First-principles data

r2SCAN run on orthorhombic WO₃ (tungstia) (P2₁2₁2₁, no. 19) finished: cohesive energy with spin-orbit coupling = 6.33 eV/atom; vs measured: WO3 (P21/c): cohesive energy = 2439.8 kJ/mol (enthalpy of atomisation at 298.15 K)
HSE06 + spin-orbit coupling run on triclinic Li₃BP₂O₈ (P1̄, no. 2), holes (remark: The holes are so heavy that they may hop rather than move in bands, which the calculation assumes) finished: Seebeck coefficient at 600 K (doping 1e+18 per cm³) = 806 μV/K, Seebeck coefficient at 600 K (doping 1e+19 per cm³) = 608 μV/K, Seebeck coefficient at 600 K (doping 1e+20 per cm³) = 410 μV/K, Seebeck coefficient at 600 K (doping 1e+21 per cm³) = 212 μV/K
r2SCAN run on cubic SrPd₃O₄ (Pm3̄n, no. 223) finished: plasma frequency = 0.97 eV, rms Fermi velocity = 1.79 ×10⁵ m/s, resistivity times mean free path = 107 ×10⁻¹⁶ Ω m²
r2SCAN run on SrIn2Sn2 (I4/mmm) finished: reflectance (450 nm) = 65 %, reflectance (550 nm) = 58 %, reflectance (633 nm) = 57 %, reflectance (650 nm) = 56 %
HSE06 run on orthorhombic ordered Mg₀.₈Zn₀.₂S₀.₄Se₀.₆ (Imm2, no. 44) finished: calculated band gap = 3.6 eV
PBEsol run on tetragonal EuRu₂P₂ (I4/mmm, no. 139), neutral P antisite on the Ru site (PRu), supercell of 25 atoms finished: mean outward shift of the defect site's first shell of neighbours = 0.120 Å, largest shift of a host atom = 0.455 Å
r²SCAN with HSE06 band edges run on AlNi on amorphous ZrO2 (remark: a learned potential made the glass; doubtful) finished: hole barrier = 4.02 eV
PET-OMat-S (machine-learned potential) run on orthorhombic ordered Cs₂AuAs₀.₅Sb₀.₅ (Amm2, no. 38) finished: bulk modulus = 14 GPa
HSE06 + spin-orbit coupling run on Zn2Ge2As3P (C2), electrons finished: Seebeck coefficient at 900 K (doping 1e+18 per cm³) = -608 μV/K, Seebeck coefficient at 900 K (doping 1e+19 per cm³) = -414 μV/K, Seebeck coefficient at 900 K (doping 1e+20 per cm³) = -240 μV/K, Seebeck coefficient at 900 K (doping 1e+21 per cm³) = -110 μV/K
r2SCAN run on rhombohedral Cs₂NaAlH₆ (R3̄m, no. 166) finished: mean Bader basin volume (Cs) = 35.3 Å³, mean Bader basin volume (Na) = 9.6 Å³, mean Bader basin volume (Al) = 4.8 Å³, mean Bader basin volume (H) = 12.9 Å³
HSE06 + spin-orbit coupling run on InAsP (31.25% P)/GaAs₀.₁₂₅P₀.₁₂₅Sb₀.₇₅ heterojunction, (110) orientation, at the in-plane lattice constant of InP finished: electron barrier from the first layer into the second = 0.664 eV, hole barrier from the first layer into the second = -0.587 eV, calculated first layer's gap = 0.660 eV, calculated second layer's gap = 0.737 eV
HSE06 run on cubic Sr₂NiFeO₆ (Fm3̄m, no. 225) finished: calculated band gap = 0.0 eV
HSE06 run on BaPdO(AsO4) (C2/c) finished: calculated least direct gap = 1.49 eV
r2SCAN run on LaNiCuAl (R3m), (0001) surface, ending in Ni over Al finished: work function = 4.4 eV
r²SCAN with HSE06 band edges run on rhombohedral Sr₆CaZr(BO₃)₆ (R3̄, no. 148), H at an interstitial site (Hᵢ) finished: transition level above valence band (+1/-1) = 3.71 eV, transition level below conduction band (+1/-1) = 2.38 eV
rMS-RPBEl run on tetragonal LiBS₂ (lithium metathioborate) (I4̄2d, no. 122) finished: formation energy = -0.8 eV per atom